* Y2MnGa10 (space group I4/mmm): r²SCAN partial DOS of Y 4d states at EF per eV and Y atom 0.35, partial DOS of Mn 3d states at EF per eV and Mn atom 0.41, partial DOS of Ga 4s states at EF per eV and Ga atom 0.048, partial DOS of Ga 4p states at EF per eV and Ga atom 0.17
* ordered Mg0.5Zn0.5S (space group P3m1): r2SCAN shifted to the HSE06 gap static index of refraction (electronic only) 2.12, high-frequency dielectric constant ε∞ 4.49, optical constant n at 589 nm 2.19, optical anisotropy Δn in the long-wavelength limit 0.002, optical anisotropy Δn (589 nm) 0.005, Abbe coefficient 21